First-principles data

* rhombohedral V<sub>2</sub>NbC<sub>2</sub> (R-3m): GGA-PBEsol volume of the unit cell (hexagonal axes, 15 atoms) 163.4 Å³, volume per atom 10.89 Å³
* Ti2B (C2/m): mBEEF cell volume V (12 atoms) 154.4 Å³
* orthorhombic Zn<sub>3</sub>Ca<sub>2</sub>SrBa<sub>6</sub> (Cmm2): r²SCAN unit cell volume (Z = 2) 1062 Å³
* tetragonal K3TiS4 (P-421c): r2SCAN+rVV10 cell volume 453.6 Å³, number of atoms in the cell 16, volume per atom 28.35 Å³
* InYO2 (R-3m): HSE unit cell volume (hexagonal axes, 12 atoms) 199.6 Å³
* Cs2SnClI5 (I4mm): revPBE cell volume 963.5 Å³, number of atoms in the cell 18
* tetragonal ZnPbTe<sub>2</sub> (P-4m2): MACE-MPA-0 (machine-learned potential) unit-cell volume 304.8 Å³, number of atoms in the cell 8, volume per atom 38.09 Å³
* cubic Co<sub>4</sub>AuSc (F-43m): GGA-PBEsol conventional cell volume 307.9 Å³, number of formula units Z 4
* trigonal ScIn<sub>5</sub>N<sub>6</sub> (P31m): PET-OMat-S+D3(BJ) (machine-learned potential) volume of the unit cell 186.1 Å³, number of atoms in the cell 12, volume per atom 15.51 Å³
* Ba2CaTeO6 (Fm-3m): r2SCAN+rVV10 volume of the conventional unit cell (40 atoms) 588.0 Å³
* NiTeO3 (Pnma): r2SCAN+rVV10 conventional cell volume (Z = 4) 228.6 Å³
* trigonal MoSnS<sub>3</sub>Te (P3m1): r2SCAN+D3(BJ) volume of the unit cell 138.9 Å³, number of formula units Z 1
* trigonal ZnLi<sub>2</sub>Si<sub>3</sub> (P3m1): GGA-PBE unit cell volume (6 atoms) 94.39 Å³, volume per atom 15.73 Å³
* W2SiGe3 (Amm2): r2SCAN-L unit cell volume (12 atoms) 178.2 Å³
* orthorhombic Be<sub>3</sub>HgSTe<sub>3</sub> (Amm2): MACE-MPA-0 (machine-learned potential) unit cell volume 379.4 Å³, number of formula units Z 2
* TiNb15 (Pm-3m): r²SCAN volume of the conventional unit cell (Z = 1) 287.5 Å³
* monoclinic AlInCu<sub>2</sub>O<sub>4</sub> (P2/m): GGA-PBEsol volume of the unit cell 94.00 Å³, number of atoms in the cell 8
* RbNbO3 (I4/m): r²SCAN cell volume (40 atoms) 1072 Å³
* monoclinic InAl<sub>3</sub>Ga<sub>4</sub>As<sub>6</sub>Sb<sub>2</sub> (Cm): PET-MAD-S 1.6 (machine-learned potential) unit-cell volume 801.1 Å³, number of formula units Z 2
* hexagonal RuW<sub>4</sub>NbC<sub>6</sub> (P-6m2): AM05 volume of the unit cell 123.5 Å³, number of atoms in the cell 12
* V2Co3 (P21/m): HSE conventional cell volume (Z = 2) 110.9 Å³
* rhombohedral Co<sub>12</sub>YB<sub>6</sub> (R-3m): r²SCAN unit cell volume (hexagonal axes) 556.3 Å³, number of atoms in the cell 57
* CuAu-ordered CuInS2 (P-4m2): DFT-LDA unit cell volume 80.50 Å³, number of formula units Z 1
* hR24-WB<sub>3</sub> (R-3m): SevenNet-0 (machine-learned potential) unit cell volume (hexagonal axes, 24 atoms) 224.1 Å³